Simulation summary

When Na6CrO4(O2)2 (space group P2_1/c) is calculated with DFT (r2SCAN), the magnetic moment is 0.00 μB per atom.
When Y6GaBi2 (space group P-62m) is calculated with r²SCAN+rVV10, the electrons per atom (filled shells, Y 4d) is 2.1, the band centre from the Fermi level (filled shells, Y 4d) is -1.90 eV, the electrons per atom (filled shells, Ga 4s) is 1.2, the band centre from the Fermi level (filled shells, Ga 4s) is -6.53 eV, the electrons per atom (filled shells, Ga 4p) is 2.6 and the band centre from the Fermi level (filled shells, Ga 4p) is -1.80 eV.
When LaZrSn (space group I4/mmm) is calculated with DFT (r2SCAN), the plasma frequency is 2.57 eV, the rms Fermi velocity is 4.16 ×10⁵ m/s, the resistivity times mean free path is 32.8 ×10⁻¹⁶ Ω m², the lowest plasma frequency is 1.49 eV, the highest plasma frequency is 2.97 eV and the resistivity times mean free path along best axis is 24.6 ×10⁻¹⁶ Ω m².
We ran r²SCAN+rVV10 on hexagonal Zr(0001) on trigonal Tm2O2S(0001) (remark: this method failed a lab check: work of separation) and found that its work of separation is 1.44 J/m².
When LaNi2Ga (space group R-3m) is calculated with DFT (r2SCAN), the states at the Fermi level is 0.69 per eV per atom.
When Ir2Ni (space group I4/mmm) is calculated with DFT (PBEsol), the density of states within about 0.2 eV of the Fermi level is 1.276 states/eV per atom and the mean Fermi velocity is 4.027 10⁵ m/s.
We ran DFT (r2SCAN) on Ce2ThO6 (space group Immm) and found that its nearest neighbours (Ce–O) is 2.35 Å and its nearest neighbours (Th–O) is 2.40 Å.
We ran DFT (r2SCAN) on RbSb2(PO4)(SO4)2 (space group P-1) and found that its elastic constant (C11) is 90.1 GPa, its elastic constant (C12) is 15.3 GPa, its elastic constant (C13) is 21.8 GPa, its elastic constant (C22) is 40.7 GPa, its elastic constant (C23) is 15.0 GPa and its elastic constant (C33) is 42.1 GPa.
When BaCa2Y6O12 (space group P-6) is calculated with DFT (r2SCAN), the hole mass (in the ab plane) is 5.6 m_e and the hole mass (along c) is 7.0 m_e.
We ran MACE-MPA-0+D3(BJ) (machine-learned potential) on Sr3Bi2Se6 (space group R-3m) (uniaxial [1-100] strain of -1.5%) and found that its lowest optical phonon at the zone centre (negative if imaginary) is 26.53 cm⁻¹.
When Ta3Mo3B4 (space group Amm2) is calculated with DFT (r2SCAN) (remark: metallic, and in good metals electrons carry most of the heat), the bulk over shear modulus is 1.45, the longitudinal sound speed is 6.86 km/s, the transverse sound speed is 4.12 km/s, the mean sound speed is 4.55 km/s, the Debye temperature is 593 K and the minimum lattice thermal conductivity is 1.6 W/(m K).
When Pb3STe2 (space group Immm) is calculated with PET-OMat-S (machine-learned potential), the shear modulus (Hill average) is 19.48 GPa, the Young's modulus (Hill average) is 50.78 GPa, the Poisson's ratio (Hill average) is 0.303, the longitudinal speed of sound in a polycrystal is 2.990 km/s, the transverse speed of sound in a polycrystal is 1.589 km/s and the elastic Debye temperature is 165.5 K.
When Y3SbO6 (space group R-3) is calculated with r²SCAN+rVV10, the electron effective mass is 2.67 electron masses.
We ran r²SCAN+rVV10 on 1T-HfSe2 (space group P-3m1) (+1.5% equibiaxial strain in (0001)) and found that its energy relative to the unstrained cell is 4.958 meV/atom and its mean in-plane stress, positive in tension is 2.116 GPa.
When the PrRu2P2(103) surface (space group I4/mmm) (Ru-terminated, with P beneath) is calculated with DFT (r2SCAN), the work function is 4.04 eV.
We ran DFT (r2SCAN) on Cu2SnS3 (space group Cmc2_1) and found that its sunlight absorbed by an opaque piece is 70 %, its daylight through a 10 nm film is 51 %, its width of hyperbolic range is 0.00 eV and its mean interband ε2 from 800 to 2500 nm is 4.9.